{"formula": "KLiYF5 (KLYF)", "sg": "#14", "case": "vacant F site, lattice site 4e (0.04, 0.51, 0.82), growth environment where the defect forms most readily", "xc": "r2SCAN with HSE06 band edges", "defect formation energy with E_F halfway between the VBM and CBM [eV]": -1.78}
{"formula": "B6As (boron subarsenide)", "sg": "#166", "case": "vacant B site, 18h site at (0.1, 0.9, 0.38), under the most favorable growth conditions for the defect", "xc": "r2SCAN with HSE06 band edges", "remark": "further charges may be stable", "defect formation energy with E_F halfway between the VBM and CBM [eV]": 4.75}
{"formula": "AgCuAl2S4", "sg": "I-42m", "case": "Al on Cu's site, in the growth that favours it most", "xc": "r2SCAN with HSE06 band edges", "remark": "further charges may be stable", "defect formation energy with E_F halfway between the VBM and CBM [eV]": 1.85}
{"formula": "wurtzite boron phosphide", "sg": "#186", "case": "substitutional Al impurity at the B site, in the growth limit that most favours this defect", "xc": "r2SCAN with HSE06 band edges", "defect formation energy with E_F halfway between the VBM and CBM [eV]": 2.69}